{"compound": "CuSb3Ti2", "space_group": "P-4m2", "method": "DFT (r2SCAN)", "average titanium spin moment with its induced spin polarisation included [μB]": 0.26}
{"compound": "Ca2CuGe3", "space_group": "P6/mmm", "method": "DFT (r2SCAN)", "Cu 3d PDOS per atom integrated over occupied states": 9.8, "centre of gravity of the occupied Cu 3d states with respect to the Fermi energy [eV]": -3.59, "Ge 4s PDOS per atom integrated over occupied states": 1.5, "centre of gravity of the occupied Ge 4s states with respect to the Fermi energy [eV]": -9.11, "Ge 4p PDOS per atom integrated over occupied states": 3.5, "centre of gravity of the occupied Ge 4p states with respect to the Fermi energy [eV]": -3.05}
{"compound": "La2Cu4AlSn3", "space_group": "P-4m2", "method": "DFT (r2SCAN)", "formation energy [eV/atom]": -0.5}
{"compound": "Ca2GePt4Sb3", "space_group": "P-4m2", "method": "DFT (r2SCAN)", "volume-specific absorption cross-section σ_abs/V of a small sphere in H₂O (400–700 nm) [μm²/μm³]": 25, "volume-specific absorption cross-section σ_abs/V of a small sphere in H₂O (700–1350 nm) [μm²/μm³]": 6.7}
{"compound": "P-3m1 SrMg2As2(0001) on Pnma CsPbBr3(010)", "method": "r2SCAN+rVV10 with HSE06 band edges", "valence-band offset (SrMg2As2 minus CsPbBr3) [eV]": 0.770, "conduction-band offset (SrMg2As2 minus CsPbBr3) [eV]": 0.961}
{"compound": "beta-KrF2", "space_group": "P42/mnm", "method": "hybrid DFT (HSE06)", "theoretical lowest direct bandgap [eV]": 5.14}
{"compound": "Bi2Cu2InO4S2", "space_group": "I4/mmm", "method": "r2SCAN+rVV10", "average volume of bismuth atoms by Bader partitioning [Å3]": 19.4, "average volume of copper atoms by Bader partitioning [Å3]": 11.8, "average volume of indium atoms by Bader partitioning [Å3]": 11.5, "average volume of oxygen atoms by Bader partitioning [Å3]": 12.4, "average volume of sulfur atoms by Bader partitioning [Å3]": 22.5}
{"compound": "C2MoRe3", "space_group": "P-6m2", "method": "r2SCAN, from the Fermi surface", "average plasma frequency [eV]": 4.20}
{"compound": "CsF4Ti", "space_group": "P4/nmm", "method": "r2SCAN+U", "magnetic moment [μB per atom]": 0.0}
{"compound": "AsB2Nb5", "space_group": "Fmmm", "system": "point defect N_i^0, 32-atom simulation cell, with respect to the elemental phases", "method": "rev-vdW-DF2", "remark": "doubtful: it includes the strain energy of another functional's geometry", "defect formation enthalpy ΔHf [eV]": -0.5}
{"compound": "Cl8Co2CsRb", "space_group": "P-1", "method": "r2SCAN+U+rVV10", "maximum integrated spin magnetization within an atomic sphere [μB]": 2.85}
{"compound": "Ga4N3F3", "space_group": "Cm", "method": "HSE06@PBE", "theoretical smallest valence-to-conduction band gap at the same k-point [eV]": 1.969}
{"compound": "(NH4)2Cu3(PO3F)4", "space_group": "P21/c", "method": "r2SCAN+rVV10", "elastic modulus c44 [GPa]": 28.7, "elastic modulus c55 [GPa]": 22.5, "elastic modulus c66 [GPa]": 14.8, "elastic modulus c15 [GPa]": -11.6, "elastic modulus c25 [GPa]": -10.4, "elastic modulus c35 [GPa]": -3.1}
{"compound": "CuMoN4Zr2", "space_group": "P1", "method": "DFT (r2SCAN)", "atomic volume [Å³ per atom]": 12}
{"compound": "Fm-3m TaN(100) on P4/nmm Ba2OTe(001)", "method": "r2SCAN+rVV10", "remark": "this method failed a lab check: work of separation", "work of separation W_sep [J/m2]": 0.787}
{"compound": "Ti5Tl3", "space_group": "Cmmm", "method": "DFT (PBEsol)", "density of states N(E) averaged over approximately EF ± 0.2 eV [states/eV per atom]": 1.243, "spin polarization around the Fermi energy [%]": 2.16, "largest atomic spin magnetic moment [μB]": 0.317}
{"compound": "Br6MnSrTl", "space_group": "P-3", "method": "r2SCAN+U+rVV10", "Vzz(Sr) [×10²¹ V/m²]": 1.96, "EFG asymmetry parameter η at the Sr site": 0.00, "magnitude of the Sr quadrupole coupling constant [MHz]": 14.5, "highest nuclear quadrupole resonance frequency of strontium [MHz]": 2.41, "Vzz(Mn) [×10²¹ V/m²]": 2.68, "EFG asymmetry parameter η at the Mn site": 0.00}
{"compound": "As14CrCs8O4", "space_group": "C2", "method": "hybrid DFT (HSE06)", "theoretical bandgap energy [eV]": 1.1}
{"compound": "strontium gallate", "space_group": "Ama2", "system": "(100) surface plane, terminated by GaO over O, from the bulk band edges", "method": "DFT (r2SCAN)", "VBM depth below vacuum [eV]": 8.2}
{"compound": "EuH2I2Yb", "space_group": "P4mm", "method": "r2SCAN+rVV10", "net moment μ_net of the free-standing layer [μB per formula unit]": 7, "single-layer thickness (outermost atoms, center to center) [Å]": 5.68, "relaxation strain of the exfoliated layer [%]": -0.5, "interlayer d-spacing of the bulk [Å]": 8.68, "min. interlayer contact length [Å]": 4.21}
{"compound": "AuBaS3Y", "space_group": "Cmcm", "system": "point defect Vac_Y", "method": "hybrid DFT (HSE06)", "remark": "By its imaginary polar vibration the perfect crystal would distort at 0 K, and these numbers are for the undistorted form", "(2-/3-) thermodynamic transition level above the valence band edge [eV]": 0.56, "(2-/3-) thermodynamic transition level below the conduction band edge [eV]": 1.92}
{"compound": "Na4Np3VS8", "space_group": "R-3m", "method": "DFT (r2SCAN)", "theoretical band gap Eg of the nonmetallic spin channel [eV]": 1.80}
{"compound": "HfRhCu2", "space_group": "I4/mmm", "method": "DFT (r2SCAN)", "reflectivity at 450 nm [%]": 54, "reflectivity at 550 nm [%]": 50, "reflectivity at 633 nm [%]": 49, "reflectivity at 650 nm [%]": 48}
{"compound": "MoTi3C2Si2", "space_group": "Pmm2", "method": "hybrid DFT (HSE06)", "atomic volume [Å³ per atom]": 13}